Calculated properties

At the r2SCAN level, Ba2ZrSnO6 [Fm-3m] (at 300 K) shows a cubic forces at classical thermal displacements percent of harmonic of 14, a four phonon percent of heat carrying phonons scattering of 12 and a tunnelling percent of conductivity of 5. At the r2SCAN level, HfSb [P2_13] shows a magnetic moment of 0.00 μB/atom. According to r2SCAN+SOC, VNb2W3 [P4/mmm] has a density of states within about 0.2 eV of the Fermi level of 0.727 states/eV per atom. At the r2SCAN + spin-orbit coupling level, p-type conduction in Zn2InPN4 [Pmn2_1] shows a Seebeck coefficient at 600 K (doping 1e+18 per cm³) of 684 μV/K, a Seebeck coefficient at 600 K (doping 1e+19 per cm³) of 486 μV/K, a Seebeck coefficient at 600 K (doping 1e+20 per cm³) of 290 μV/K and a Seebeck coefficient at 600 K (doping 1e+21 per cm³) of 110 μV/K. At the HSE06 level, a film with its surfaces parallel to the (111) planes of Y2FeGa6 (about 15 Å thick (on the ordered crystal's own axes), with In for the outermost Ga) shows a computed band gap of 0.00 eV. At the r2SCAN+rVV10 level, C16H20Br6N6O2Re [P-1] shows an electron effective mass of 5.10 m_e. At the r2SCAN+rVV10 level, tantalum hafnium oxide glass (Hf/(Ta+Hf) = 0.41) (remark: a learned potential made the glass) shows an electronic dielectric constant of 4.25 and a static dielectric constant of 18.8. According to r2SCAN, Gd3Ru4Si12 [Cmce] (remark: metallic, and in good metals electrons carry most of the heat) has a bulk over shear modulus of 1.49, a longitudinal sound speed of 6.66 km/s, a transverse sound speed of 3.96 km/s, a mean sound speed of 4.39 km/s, a Debye temperature of 517 K and a minimum lattice thermal conductivity of 1.3 W/(m K). According to r2SCAN, CaY2Mg6 [P6/mmm] has an interband ε2 (3 eV) of 6.9 and an interband ε2 (5 eV) of 4.0. At the r2SCAN+D3(BJ) level, B8 MgTe shows an energy relative to the P-3m1 structure of -46.50 meV/atom. At the DD-RSH-CAM with spin-orbit coupling level, SnGe2N4 [R-3m] shows a computed excess of the least direct gap over the band gap by DD-RSH-CAM of 0.07 eV. At the PBEsol+U level, Hf substituting for Sn in MgCu2SnTe4 [I-42m] (1 in 4) shows a computed widest gap near the Fermi level of 0.571 eV and a computed gap between filled and empty levels of 0.571 eV.